Within r2SCAN meta-GGA, LaPuZn$_2$Sb$_2$O$_2$ (P4mm, no. 99) is found to have a cohesive energy per atom of 4.41 eV per atom, a density of 7.81 g/cm^3 and a formation enthalpy with spin-orbit coupling of -1.802 eV per atom.

Na$_2$MgNpSe$_4$ (P2/m, no. 10) was studied in r2SCAN meta-GGA, where its cohesive energy per atom equals 3.85 eV per atom, its density equals 5.25 g/cm^3 and its formation enthalpy with spin-orbit coupling equals -1.551 eV per atom.